Computed values

* CrP₂S₆ (space group R3, rhombohedral): r2SCAN+rVV10 S_vib(50 K) 18.0 J/(mol K), S_vib(100 K) 65.7 J/(mol K), S_vib(200 K) 157.5 J/(mol K), S_vib(298 K) 229.5 J/(mol K), S_vib(600 K) 372.6 J/(mol K), S_vib(1000 K) 484.2 J/(mol K)
* HfTiSe2Te2 (space group C2/m): PBEsol+DMFT electronic heat capacity coefficient 3.966 mJ/(mol K²)
* RhV₃Te₈ (space group C2/m, monoclinic): r2SCAN+rVV10 E_hull 88 meV/atom, cohesive energy 3.83 eV atom⁻¹, electronic density of states at the Fermi level N(E_F) 0.37 per eV per atom, bare Sommerfeld coefficient 10.3 mJ/(mol K²), D_calc 6.82 g/cm^3, formation enthalpy with spin-orbit coupling -0.440 eV atom⁻¹
* CoPt₂Te₆ (space group P-31m, trigonal): r2SCAN+rVV10 E_hull 0.0 meV/atom, cohesive energy 3.94 eV atom⁻¹, electronic density of states at the Fermi level N(E_F) 0.19 per eV per atom, bare Sommerfeld coefficient 3.96 mJ/(mol K²), D_calc 9.28 g/cm^3, formation enthalpy with spin-orbit coupling -0.341 eV atom⁻¹
* Ba₂BiVO₆ (space group Cmc2₁, orthorhombic): DFT-r2SCAN S_vib(50 K) 41 J/(mol K), S_vib(100 K) 101 J/(mol K), S_vib(200 K) 201 J/(mol K), S_vib(298 K) 277 J/(mol K), S_vib(600 K) 431 J/(mol K), S_vib(1000 K) 553 J/(mol K)
* CrPoO2 (space group R-3m): r2SCAN+U electronic density of states at the Fermi level N(E_F) 0.34 per eV per atom, bare Sommerfeld coefficient 3.24 mJ/(mol K²), D_calc 8.30 g/cm^3, formation enthalpy with spin-orbit coupling -1.399 eV atom⁻¹, Fermi-level density of states g(E_F) in the presence of SOC 0.26 per eV per atom
* ZnIrTeO₆ (space group P-31c, trigonal): DFT-r2SCAN S_vib(50 K) 10.8 J/(mol K), S_vib(100 K) 41.4 J/(mol K), S_vib(200 K) 108.0 J/(mol K), S_vib(298 K) 167.4 J/(mol K), S_vib(600 K) 300.6 J/(mol K), S_vib(1000 K) 409.5 J/(mol K)
* Hf₂Co₃Zn (space group P-3m1, trigonal): PBEsol+DMFT electronic heat capacity coefficient 23.820 mJ/(mol K²)
* Ce₂OsN₃ (space group Immm, orthorhombic): DFT-r2SCAN E_hull 0.0 meV/atom, cohesive energy 6.34 eV atom⁻¹, electronic density of states at the Fermi level N(E_F) 0.59 per eV per atom, bare Sommerfeld coefficient 8.40 mJ/(mol K²), D_calc 10.09 g/cm^3, formation enthalpy with spin-orbit coupling -1.272 eV atom⁻¹
* Ca₆Ag₅Zn (space group Cmmm, orthorhombic): DFT-r2SCAN E_hull 36 meV/atom, cohesive energy 2.62 eV atom⁻¹, electronic density of states at the Fermi level N(E_F) 0.78 per eV per atom, bare Sommerfeld coefficient 22.1 mJ/(mol K²), D_calc 4.69 g/cm^3
* Ag2Zn2TeO6 (space group C2/m): DFT-r2SCAN isochoric molar heat capacity at 50 K 55 J/(mol K), isochoric molar heat capacity at 100 K 107 J/(mol K), isochoric molar heat capacity at 200 K 179 J/(mol K), isochoric molar heat capacity at 298 K 218 J/(mol K), isochoric molar heat capacity at 600 K 257 J/(mol K), isochoric molar heat capacity at 1000 K 268 J/(mol K)
* HfVSe2Te2 (space group P-3m1): PBEsol+DMFT electronic heat capacity coefficient 38.376 mJ/(mol K²)
* CuAlS2 (space group P-4m2): DFT-r2SCAN S_vib(50 K) 10.0 J/(mol K), S_vib(100 K) 32.0 J/(mol K), S_vib(200 K) 73.6 J/(mol K), S_vib(298 K) 105.6 J/(mol K), S_vib(600 K) 170.0 J/(mol K), S_vib(1000 K) 220.0 J/(mol K)
* Sc₄Sb₂AsSe (space group P2/m, monoclinic): DFT-r2SCAN E_hull 27 meV/atom, cohesive energy 4.74 eV atom⁻¹, electronic density of states at the Fermi level N(E_F) 0.28 per eV per atom, bare Sommerfeld coefficient 5.28 mJ/(mol K²), D_calc 5.24 g/cm^3, formation enthalpy with spin-orbit coupling -1.418 eV atom⁻¹
* amorphous Ge22Se53Te25: r2SCAN+rVV10 (remark: a learned potential made the glass) vibrational entropy at 300 K 5.20 k_B per atom, ZPE 25.3 meV/atom
* Ca₃Au (space group Cmcm, orthorhombic): DFT-r2SCAN E_hull 10 meV/atom, cohesive energy 2.91 eV atom⁻¹, electronic density of states at the Fermi level N(E_F) 0.85 per eV per atom, bare Sommerfeld coefficient 8.04 mJ/(mol K²), D_calc 3.99 g/cm^3, formation enthalpy with spin-orbit coupling -0.504 eV atom⁻¹
* Zr₂Rh₄Pd₂B (space group I4/mmm, tetragonal): DFT-r2SCAN E_hull 6 meV/atom, cohesive energy 6.13 eV atom⁻¹, electronic density of states at the Fermi level N(E_F) 0.48 per eV per atom, bare Sommerfeld coefficient 10.17 mJ/(mol K²), D_calc 10.36 g/cm^3
* Ba₄Sc₃O₁₀ (space group I4/mmm, tetragonal): DFT-r2SCAN E_hull 91 meV/atom, cohesive energy 5.89 eV atom⁻¹, electronic density of states at the Fermi level N(E_F) 0.64 per eV per atom, bare Sommerfeld coefficient 25.7 mJ/(mol K²), D_calc 5.35 g/cm^3
* PtAu (space group Cmmm): DFT-r2SCAN E_hull 37 meV/atom, cohesive energy 4.51 eV atom⁻¹, electronic density of states at the Fermi level N(E_F) 0.53 per eV per atom, bare Sommerfeld coefficient 2.48 mJ/(mol K²), D_calc 19.74 g/cm^3, formation enthalpy with spin-orbit coupling 0.035 eV atom⁻¹
* a-Hf₀.₅₄Al₀.₂₃Sr₀.₂₃O₁.₆₅₅: r2SCAN+rVV10 (remark: a learned potential made the glass) vibrational entropy at 300 K 2.47 k_B per atom, ZPE 68.6 meV/atom
* Zr₂V₂C₃ (space group C2/m, monoclinic): r2SCAN, harmonic first phonon band gap edge ratio from r2SCAN (upper/lower, 1 when there is no gap) 1.33, r2SCAN ZPE 73.2 meV/atom, harmonic vibrational entropy at 298 K from r2SCAN 113.4 J/(mol K)
* ScMg₂Al (space group P4mm, tetragonal): r2SCAN, quasi-harmonic to first order, at constant pressure, with the electrons' part, if any C_P (r²SCAN, T = 300 K) 95.6 J/(mol K)
* Mo₃Fe (space group Pm-3n, cubic), in the unit cell of V₃Fe: PBEsol+DMFT electronic heat capacity coefficient 17.920 mJ/(mol K²)
* a-Ag₁₈Te₈₂: r2SCAN+rVV10 (remark: a learned potential made the glass) vibrational entropy at 300 K 6.24 k_B per atom, ZPE 15.6 meV/atom
* Pd2Br5Cl (space group Amm2): r2SCAN+rVV10 E_hull 65 meV/atom, cohesive energy 2.54 eV atom⁻¹, electronic density of states at the Fermi level N(E_F) 0.35 per eV per atom, bare Sommerfeld coefficient 6.64 mJ/(mol K²), D_calc 5.09 g/cm^3
* Hf₅TaC₆ (space group C2/m, monoclinic): DFT-r2SCAN E_hull 0.0 meV/atom, cohesive energy 8.17 eV atom⁻¹, electronic density of states at the Fermi level N(E_F) 0.15 per eV per atom, bare Sommerfeld coefficient 4.3 mJ/(mol K²), D_calc 12.98 g/cm^3, formation enthalpy with spin-orbit coupling -1.049 eV atom⁻¹
* epsilon-Co₃N: PBEsol+DMFT electronic heat capacity coefficient 41.68 mJ/(mol K²)
* OsSi (space group Pm-3m, cubic): a learned potential, harmonic, on a structure that the potential relaxed and DFT didn't ω_upper/ω_lower of the lowest phonon gap (MLIP, 1 if none) 1.11, zero-point energy from a machine-learned potential 44.3 meV/atom, S_vib (298 K, MLIP) 51.0 J/(mol K)
* Ti₃Ga₂N (space group P4₁32, cubic): DFT-r2SCAN E_hull 44 meV/atom, cohesive energy 5.10 eV atom⁻¹, electronic density of states at the Fermi level N(E_F) 0.62 per eV per atom, bare Sommerfeld coefficient 8.76 mJ/(mol K²), D_calc 6.18 g/cm^3
* CrFe₂ (space group I4/mmm, tetragonal): DFT-r2SCAN E_hull 177 meV/atom, cohesive energy 4.10 eV atom⁻¹, electronic density of states at the Fermi level N(E_F) 0.77 per eV per atom, bare Sommerfeld coefficient 5.43 mJ/(mol K²), D_calc 7.70 g/cm^3
* VCr₄Ga (space group C2/m, monoclinic): DFT-r2SCAN E_hull 39 meV/atom, cohesive energy 3.64 eV atom⁻¹, electronic density of states at the Fermi level N(E_F) 0.43 per eV per atom, bare Sommerfeld coefficient 6.06 mJ/(mol K²), D_calc 6.79 g/cm^3
* AgCuCdSiSe₄ (space group I-4, tetragonal): DFT-r2SCAN isochoric molar heat capacity at 50 K 79.2 J/(mol K), isochoric molar heat capacity at 100 K 135.2 J/(mol K), isochoric molar heat capacity at 200 K 175.2 J/(mol K), isochoric molar heat capacity at 298 K 187.2 J/(mol K), isochoric molar heat capacity at 600 K 196.0 J/(mol K), isochoric molar heat capacity at 1000 K 198.4 J/(mol K)